| Crystal | Space group | Theory | Result |
|---|---|---|---|
| (As₄S₄)(NH₃)₂ | C2 | r²SCAN+D4 | unit cell volume (32 atoms) 593.6 Å³ |
| Pt₅IrSi₃ | Amm2 | PBEsol | volume of the conventional unit cell 257.9 Å³; number of formula units Z 2; volume per atom 14.33 Å³ |